C13H9FN4O4 in P-1 by r2SCAN+rVV10 → convex hull distance ΔE_hull 477 meV atom⁻¹, cohesive energy per atom 5.02 eV/atom, ρ 1.68 g/cc
C20H28N4NiO14 in P-1 by r2SCAN+rVV10 → convex hull distance ΔE_hull 121 meV atom⁻¹, cohesive energy per atom 4.81 eV/atom, ρ 1.76 g/cc
RhBa6Se2I3 in C2/m by r2SCAN+rVV10 → convex hull distance ΔE_hull 8 meV atom⁻¹, cohesive energy per atom 4.08 eV/atom, ρ 5.14 g/cc, heat of formation with spin-orbit effects included -1.660 eV/atom
K3BS3 in P2_1/c by r2SCAN+rVV10 → convex hull distance ΔE_hull 0.0 meV atom⁻¹, cohesive energy per atom 3.85 eV/atom, ρ 2.10 g/cc
EuH2SiO4 in I-42d by r2SCAN → convex hull distance ΔE_hull 40 meV atom⁻¹, cohesive energy per atom 5.24 eV/atom, ρ 4.83 g/cc
Y2ErNa3S6 in C2/m by r2SCAN (remark: 4f levels left out) → convex hull distance ΔE_hull 0.0 meV atom⁻¹, ρ 3.74 g/cc
C10H12N2O10Zn2 in P2_1/c by r2SCAN+rVV10 → convex hull distance ΔE_hull 145 meV atom⁻¹, cohesive energy per atom 4.80 eV/atom, ρ 2.17 g/cc
Pr2SiO7C in P-1 by r2SCAN (remark: 4f levels left out) → convex hull distance ΔE_hull 0.0 meV atom⁻¹, ρ 5.23 g/cc
Hf2MnTl2S6 in C2/m by r2SCAN → convex hull distance ΔE_hull 0.0 meV atom⁻¹, cohesive energy per atom 4.78 eV/atom, ρ 6.20 g/cc, heat of formation with spin-orbit effects included -1.311 eV/atom
Bi2FrCl7 in Cmmm by r2SCAN+rVV10 → convex hull distance ΔE_hull 35 meV atom⁻¹, ρ 4.56 g/cc, heat of formation with spin-orbit effects included -1.361 eV/atom
Rb2Nd2PaS6 in C2/m by r2SCAN+rVV10 (remark: 4f levels left out) → convex hull distance ΔE_hull 27 meV atom⁻¹, ρ 4.27 g/cc, total moment (4f moments not included) 1 μB per formula unit, heat of formation with spin-orbit effects included -2.046 eV/atom
Mo2Y5LiO12 in Cm by r2SCAN+U → convex hull distance ΔE_hull 47 meV atom⁻¹, ρ 5.41 g/cc
Yb2CuS2O14Te2 in P-1 by r2SCAN → convex hull distance ΔE_hull 0.0 meV atom⁻¹, cohesive energy per atom 4.63 eV/atom, ρ 5.34 g/cc, heat of formation with spin-orbit effects included -1.871 eV/atom
HfRb2H6 in Ama2 by r2SCAN → convex hull distance ΔE_hull 0.0 meV atom⁻¹, cohesive energy per atom 2.81 eV/atom, ρ 4.61 g/cc, heat of formation with spin-orbit effects included -0.382 eV/atom
Bi2ZnMnO6 in R3 by r2SCAN+U → convex hull distance ΔE_hull 27 meV atom⁻¹, ρ 8.70 g/cc, heat of formation with spin-orbit effects included -1.484 eV/atom
NpCs6O6 in R-3 by r2SCAN+U → convex hull distance ΔE_hull 0.0 meV atom⁻¹, ρ 5.78 g/cc
LaRa2SbO6 in Fm-3m by r2SCAN → convex hull distance ΔE_hull 0.0 meV atom⁻¹, cohesive energy per atom 5.46 eV/atom, ρ 8.05 g/cc, heat of formation with spin-orbit effects included -2.806 eV/atom
MoTlH2Cl8 in P-1 by r2SCAN+U+rVV10 → convex hull distance ΔE_hull 73 meV atom⁻¹, ρ 3.56 g/cc, heat of formation with spin-orbit effects included -0.832 eV/atom
UFeBa3S6 in R-3c by r2SCAN+rVV10 → convex hull distance ΔE_hull 0.0 meV atom⁻¹, cohesive energy per atom 5.28 eV/atom, ρ 5.32 g/cc, heat of formation with spin-orbit effects included -1.998 eV/atom
InPaBr6 in C2/m by r2SCAN+rVV10 → convex hull distance ΔE_hull 32 meV atom⁻¹, cohesive energy per atom 3.67 eV/atom, ρ 4.68 g/cc, heat of formation with spin-orbit effects included -1.380 eV/atom
Na2SrZnAs2 in Pmc21 by r2SCAN → convex hull distance ΔE_hull 0.0 meV atom⁻¹, cohesive energy per atom 2.67 eV/atom, ρ 4.12 g/cc
VTiO4 in P2_1/c by r2SCAN+U → convex hull distance ΔE_hull 20 meV atom⁻¹, ρ 4.45 g/cc
NaLiSiAs2 in C2/m by r2SCAN → convex hull distance ΔE_hull 46 meV atom⁻¹, cohesive energy per atom 3.08 eV/atom, ρ 3.25 g/cc
PuPtPbO6 in P-31c by r2SCAN → convex hull distance ΔE_hull 182 meV atom⁻¹, cohesive energy per atom 4.78 eV/atom, ρ 9.16 g/cc, heat of formation with spin-orbit effects included -1.635 eV/atom